crystal	symmetry	system	functional	remark	result
GaZn4Pd3Sr2	No. 115	-	r2SCAN	-	reflectance (450 nm) 60 %; reflectance (550 nm) 71 %; reflectance (633 nm) 74 %; reflectance (650 nm) 73 %
coulsonite (V2FeO4)	-	-	r2SCANh	-	elastic constant C33 299 GPa; elastic constant C44 77.4 GPa; elastic constant C66 77.4 GPa
Ca2P2S6	P21/c	Cl on S's site, site 4e at 0.08 0.19 0.93, in the growth that favours it most	r2SCAN with HSE06 band edges	further charges may be stable	formation energy with Fermi level at valence band top (charge +1) -0.51 eV; formation energy with Fermi level at valence band top (charge 0) 1.42 eV; formation energy with Fermi level at valence band top (charge -1) 3.66 eV
LuGe	Cmcm	-	WC	-	density of states within about 0.4 eV of the Fermi level 0.451 states/eV per atom
InCu2	No. 63	8 GPa	PBEsol	without LO-TO splitting	top optical phonon 241 cm-1
Pd6B	No. 15	-	r2SCAN	-	states at the Fermi level per eV per atom of its element (Pd 4d) 0.55; states at the Fermi level per eV per atom of its element (B 2p) 0.076
In2Ni2Mg	No. 59	-	r2SCAN	-	colour CIELAB (L*) 73; colour CIELAB (a*) 14; colour CIELAB (b*) -1; colour CIELAB (C*) 14
Zn6S2Te3Se	No. 1	-	SevenNet-l3i5+D3(BJ) (machine-learned potential)	-	shear modulus (Hill average) 20.15 GPa; Young's modulus (Hill average) 54.55 GPa; Poisson's ratio (Hill average) 0.354; longitudinal speed of sound in a polycrystal 4.118 km/s; transverse speed of sound in a polycrystal 1.958 km/s; elastic Debye temperature 226.8 K
Ni4HoB	No. 191	-	r2SCAN	-	phonon-limited resistivity at 300 K 18.0 μΩ cm
Ni12GeSb3	No. 123	-	r2SCAN	-	states at the Fermi level per eV per atom of its element (Ni 3d) 0.82; states at the Fermi level per eV per atom of its element (Ge 4s) 0.021; states at the Fermi level per eV per atom of its element (Ge 4p) 0.26; states at the Fermi level per eV per atom of its element (Sb 5s) 0.019; states at the Fermi level per eV per atom of its element (Sb 5p) 0.56
FeLiAs	No. 129	-	r2SCAN	-	nearest neighbours (Fe–As) 2.45 Å; nearest neighbours (Li–As) 2.66 Å
Cu2Te3	No. 12	v_Cu^{×} center, copper chemical potential at its upper limit	r2SCAN+rVV10	-	defect formation energy 0.15 eV
GaRbBr6	No. 1	-	r2SCAN	-	lattice constant a 6.400 Å; lattice constant b 6.815 Å; lattice constant c 7.442 Å; density 3.366 g/cm³; mean distance to the nearest neighbour 2.510 Å
Bi(SeO3)Cl	P212121	-	r2SCAN	signs depend on the cell's orientation	second-harmonic coefficient (d14) -1.86 pm/V
V2Sc2O7	No. 227	-	r2SCAN+U shifted to the HSE06 gap	-	refractive index at long wavelengths 2.36; electronic permittivity 5.57; refractive index at 589 nm 2.49; onset of direct absorption at 1 per μm 2.75 eV; calculated onset above band gap 0.59 eV; onset of direct absorption at 10 per μm 2.94 eV
TaLaMg2O6	No. 148	-	SevenNet-l3i5+D3(BJ) (machine-learned potential)	-	lowest optical phonon at the zone centre (negative if imaginary) 67.61 cm⁻¹
Ti2O(10-10)/FeSi2(201) interface	-	-	r2SCAN+rVV10	this method failed a lab check: work of separation	work of separation 4.77 J/m²
MgAg2SiTe4	No. 121	F_Te center, growth conditions giving the lowest defect formation energy	r2SCAN+rVV10 with HSE06 band edges	-	formation energy with Fermi level at valence band top (charge +1) 1.69 eV; formation energy with Fermi level at valence band top (charge -1) 2.96 eV
VMgO3	No. 63	-	HSE06	-	sizes of the largest moments within atomic spheres (V) 0.72 μB
Na2LiAlF6	P21/c	-	r2SCAN shifted to the HSE06 gap	-	onset of direct absorption at 1 per μm 10.19 eV; calculated onset above band gap 0.26 eV; onset of direct absorption at 10 per μm 10.49 eV; direct absorption at 589 nm 0.00 per μm; efficiency of an ideal solar cell 0.5 μm thick by direct absorption 0.0 %
NiCrTi2	No. 123	-	r2SCAN	-	density 6.25 g/cm³
2H delafossite AlAgO2	-	-	r2SCAN	-	shear modulus 64 GPa; Young's modulus 171 GPa
Pd4Se(100)/As2Te3(001) interface	-	-	r2SCAN+rVV10	-	shortest distance across 2.39 Å; interface dipole 0.46 eV
C12H14N6O	Cc	-	r2SCAN+rVV10	-	bulk modulus 12 GPa